DFT results

Crystal & Symmetry & System & Method & Remark & Result \\
\hline
cubic Ta4NbTi & F-43m & in the TiNbCr4 lattice & HSE06 & - & lowest optical phonon frequency at Γ (imaginary shown as negative) 66.01 cm^-1 \\
CaF2-type iron disilicide & - & biaxial ε∥ = +3.6%, (001) plane & HSE06 & - & lowest optical phonon frequency at Γ (imaginary shown as negative) 249.8 cm^-1 \\
orthorhombic AlIn2BAs4 & Amm2 & at 2 GPa & PBEsol & - & lowest optical phonon frequency at Γ (imaginary shown as negative) 38.30 cm^-1 \\
monoclinic NbLaBa2O6 & C2/m & -2% [100] uniaxial strain & LC-ωPBE & - & lowest optical phonon frequency at Γ (imaginary shown as negative) 62.98 cm^-1 \\
hexagonal zinc telluride & P6_422 & +6.75% shear, axes [0001] and [1-100] & PBEsol & - & lowest optical phonon frequency at Γ (imaginary shown as negative) 41.92 cm^-1 \\
orthorhombic AtCl3 & Cmc2_1 & - & rVV10 & doubtful: it relaxed to a cell whose proportions differ from the given one's by over 8% & lowest optical phonon frequency at Γ (imaginary shown as negative) 39.47 cm^-1 \\
tetragonal Al2Ag2La & I4/mmm & +3% [110] uniaxial strain & rev-vdW-DF2 & - & lowest optical phonon frequency at Γ (imaginary shown as negative) 50.25 cm^-1 \\
rhombohedral Sc2SiGeSe6 & R3 & biaxial ε∥ = -4.5%, (0001) plane & HSE06+D3(BJ) & - & lowest optical phonon frequency at Γ (imaginary shown as negative) 95.05 cm^-1 \\
trigonal Ga3NPSb & P3m1 & - & HSEsol & - & lowest optical phonon frequency at Γ (imaginary shown as negative) 49.05 cm^-1 \\
tetragonal NbTiLa2Ge2 & P-4m2 & (001) in-plane biaxial strain of +2%, no out-of-plane cell relaxation & r2SCAN & - & lowest optical phonon frequency at Γ (imaginary shown as negative) 76.09 cm^-1 \\
tetragonal AlMg2NaS4 & I-42m & - & PET-OMat-S (machine-learned potential) & - & lowest optical phonon frequency at Γ (imaginary shown as negative) 106.4 cm^-1 \\
tetragonal Ti2Hf2O & P4/mmm & +2% [110] uniaxial strain & rev-vdW-DF2 & - & lowest optical phonon frequency at Γ (imaginary shown as negative) 117.1 cm^-1 \\
tetragonal Rh2NbTi5 & P-4m2 & - & PBEsol & - & lowest optical phonon frequency at Γ (imaginary shown as negative) 134.9 cm^-1 \\
Ti4GeC2P & P-6m2 & - & PBEsol & - & lowest optical phonon frequency at Γ (imaginary shown as negative) 112.2 cm^-1; phonon contribution to the basal-plane electrical resistivity at room temperature 15.29 micro-ohm cm; phonon-induced electrical resistivity in the c direction at room temperature 25.07 micro-ohm cm; λe-ph 0.197; 300 K electron mean free path 11.31 nm \\
MgScNS & P4/mmm & - & PBEsol & - & lowest optical phonon frequency at Γ (imaginary shown as negative) -193.9 cm^-1 \\
tetragonal ZrSc2MgN4 & I-42m & - & r2SCAN+D3(BJ)-ATM & - & lowest optical phonon frequency at Γ (imaginary shown as negative) 224.5 cm^-1; mean clamped-ion dielectric constant 5.932; polarization-averaged long-wavelength refractive index 2.436; optical birefringence (extraordinary minus ordinary) 0.053 \\
CsRbTe2 & Pmc21 & -1% biaxial strain in the (001) plane & PBEsol & - & lowest optical phonon frequency at Γ (imaginary shown as negative) 21.73 cm^-1 \\
Sn5Se3Te2 & Immm & - & WC & - & lowest optical phonon frequency at Γ (imaginary shown as negative) -40.48 cm^-1 \\
rhombohedral SnInAg2Sb2 & R3m & -1.5% [0001] uniaxial strain & r2SCAN & - & lowest optical phonon frequency at Γ (imaginary shown as negative) 33.11 cm^-1 \\
orthorhombic Ni2V3Nb & Fmm2 & - & r2SCAN & - & lowest optical phonon frequency at Γ (imaginary shown as negative) 136.6 cm^-1 \\
trigonal Hg2Cd2SeTe3 & P3m1 & - & r2SCAN & - & lowest optical phonon frequency at Γ (imaginary shown as negative) 19.07 cm^-1; κph(300 K) perpendicular to the c axis 0.944 W m-1 K-1 \\
tetragonal AlKS2 & I-4m2 & - & PBEsol & - & lowest optical phonon frequency at Γ (imaginary shown as negative) 109.7 cm^-1; mean clamped-ion dielectric constant 4.372; Tr(κL)/3 at room temperature 5.435 W m-1 K-1; κph(300 K) perpendicular to the c axis 6.973 W m-1 K-1; κph ∥ c at room temperature 2.358 W m-1 K-1; mean κ_lat of the monoisotopic crystal at room temperature 5.507 W m-1 K-1 \\
B2 FeCo & Pm-3m & biaxial ε∥ = -1.2%, (110) plane & MEAM (force field) & - & lowest optical phonon frequency at Γ (imaginary shown as negative) 281.9 cm^-1 \\
rhombohedral SrLi2Na2P2 & R-3m & - & HSE06 & - & lowest optical phonon frequency at Γ (imaginary shown as negative) 104.5 cm^-1 \\